compound  symmetry  functional  remark  result
KLaTi2O6  Fm-3m  PBE+U  -  unit-cell volume (40 atoms) 488.6 Å³
Hg2V2OF6  I4_1/amd  PBE+U  -  unit cell volume (44 atoms) 651.2 Å³
Bi2TaNb3Ge4Sb2  I4mm  SevenNet-l3i5 (machine-learned potential)  -  cell volume (24 atoms) 482.6 Å³
CuNiAl3  Cmcm  OFR2  -  cell volume V 261.2 Å³; number of formula units Z 4
MgSn2Pb2Se3Te2  Cm  SevenNet-0 (machine-learned potential)  -  volume of the unit cell (20 atoms) 592.6 Å³
MnFePdSi  F-43m  MACE-MPA-0 (machine-learned potential)  -  volume of the unit cell (16 atoms) 202.7 Å³
TiCo2Al2  R3m  PET-OMat-S (machine-learned potential)  -  unit cell volume (hexagonal axes, Z = 3) 201.2 Å³
SrCoSb2S5  P2_12_12_1  r²SCAN+rVV10  -  unit cell volume 810.4 Å³; number of atoms in the cell 36; volume per atom 22.51 Å³
Rb2CsNbO4  Ama2  PBEsol  -  unit cell volume (32 atoms) 793.7 Å³
BiSBr  P21/m  HSE06+D3  -  unit cell volume (Z = 2) 187.2 Å³; volume per atom 31.20 Å³
CaMg11Zn  C2/m  r2SCAN  -  unit cell volume 604.2 Å³; number of atoms in the cell 26
Bi8Te9  R-3m  GFN1-xTB (tight binding)  -  volume of the unit cell (hexagonal axes) 1573 Å³; number of formula units Z 3; volume per atom 30.84 Å³
Ca9Te2SeC9  P-62m  PBEsol  -  cell volume (21 atoms) 409.0 Å³; volume per atom 19.47 Å³
C2H6Hg  P21/c  HSE06+D3(BJ)  -  cell volume 197.3 Å³; number of atoms in the cell 18
FeScF8  Fm-3m  r²SCAN+U  -  unit cell volume 498.0 Å³; number of formula units Z 4
Al8SbAs7  F-43m  r²SCAN+rVV10  -  unit cell volume (64 atoms) 1503 Å³
Mg2YAg3  P4/mmm  OFR2  -  volume of the conventional unit cell (Z = 1) 116.3 Å³
Pd2V8O15  C2/c  r2SCAN  -  cell volume V (100 atoms) 1030 Å³
Pt2PdTeSe5  Cm  MACE-MPA-0 (machine-learned potential)  doubtful: it relaxed to a cell whose proportions differ from the given one's by over 8%  conventional cell volume 416.7 Å³; number of formula units Z 2
In2GaAl2O6N  P6_3mc  r2SCAN  -  volume of the conventional unit cell 264.0 Å³; number of atoms in the cell 24
CdMgSSe  P3m1  LDA  -  unit cell volume 98.71 Å³; number of atoms in the cell 4; volume per atom 24.68 Å³
LaOsN  P4_2/mmc  r2SCAN  -  volume of the unit cell (6 atoms) 109.8 Å³; volume per atom 18.30 Å³
W (wolfram)  P6_3/mmc  PW91  -  cell volume V (2 atoms) 33.00 Å³
Sr2NiRhGe2  Ibam  r²SCAN+rVV10  -  unit cell volume (24 atoms) 579.4 Å³; volume per atom 24.14 Å³
(H3O)LiSO4  R3  r2SCAN  -  cell volume (hexagonal axes) 355.8 Å³; number of formula units Z 3
V4O7  P-1  r²SCAN+U  -  conventional cell volume (22 atoms) 222.9 Å³
V2Re2RuSi  Cmmm  PBEsol  -  cell volume V 158.0 Å³; number of atoms in the cell 12
Au4In4Te3Se5  P1  HSE06  -  unit cell volume 510.0 Å³; number of atoms in the cell 16; volume per atom 31.87 Å³
CrTiN2  P4/mmm  MACE-MPA-0 (machine-learned potential)  -  unit cell volume 35.28 Å³; number of atoms in the cell 4; volume per atom 8.819 Å³
Ti3Ir  Immm  PBEsol  -  unit cell volume 121.3 Å³; number of atoms in the cell 8; volume per atom 15.17 Å³
face-centered cubic gold  -  optB88-vdW  -  cell volume V (4 atoms) 71.78 Å³
Sn3GeSi6  R3m  PET-OMat-S (machine-learned potential)  -  volume of the unit cell (hexagonal axes) 751.6 Å³; number of atoms in the cell 30